Computed values

Calculations on NaAg3O4 [Pmmm] with r2SCAN meta-GGA yield a mass that the first step gives off as O2 of 7.8 %.